DFT results

* Sn₂TeSe₂ (Immm, orthorhombic): r2SCAN+rVV10 plasma frequency 3.77 eV, root-mean-square Fermi velocity 6.78 ×10⁵ m/s, ρλ 24.5 ×10⁻¹⁶ Ω m², smallest principal plasma frequency 3.10 eV, maximum plasma energy ħω_p 4.49 eV, figure of merit ρλ along the optimal transport axis 18.0 ×10⁻¹⁶ Ω m²